According to r2SCAN+rVV10, ScTa3O9 [P2_1/m, monoclinic] has a ΔEf of -3.3 eV/atom.